| Compound | Space group | System | Theory | Remark | Result |
|---|---|---|---|---|---|
| TaIrZn | Cmcm | - | r2SCAN | - | shear modulus 80.9 GPa; Young's modulus 217 GPa; Poisson ratio 0.34; density 15.5 g/cm³; hydrostatic bulk modulus 225 GPa; universal anisotropy index 0.51 |
| TmBi₂O₄I | P4/mmm | - | r2SCAN | - | electrons per atom (filled shells, O 2p) 5.0; band centre from the valence band top (filled shells, O 2p) -2.87 eV; electrons per atom (filled shells, I 5p) 5.5; band centre from the valence band top (filled shells, I 5p) -1.58 eV |
| Cu2W4O13 | P1 | element: Cu, temperature: 600, vacancies: 0 | PET-MAD corrected by r2SCAN, by classical dynamics | an upper limit | log10 of Cu's tracer diffusion coefficient (or its upper limit) at 600 K in the perfect crystal, in dynamics under a potential corrected by DFT -5.89 cm²/s; log10 of Cu's ionic conductivity (or its upper limit) at 600 K in the perfect crystal, in dynamics under a potential corrected by DFT -1.13 S/cm |
| zinc-blende InP | F-43m | N on P's site next to Sn on In's site | HSE06 | - | transition level above valence band (+1/0) 1.29 eV; transition level below conduction band (+1/0) 0.06 eV |
| Ca₂AgN | Cmcm | - | r2SCAN | - | elastic constant (C44) 34.2 GPa; elastic constant (C55) 32.0 GPa; elastic constant (C66) 28.1 GPa |
| Sr₂Co₂Ge₂C | C2/m | - | r2SCAN | - | log moment slope with log volume 3.05; hydrostatic bulk modulus 59.9 GPa |
| YScIn₂N₄ | P4̄2m | - | PBEsol | doubtful | static dielectric constant 12.5 |
| YPd2Si2 | I4/mmm | (101) surface, ending in half a plane of Y over Pd | r2SCAN | - | tensile surface stress averaged over directions 0.8 N/m |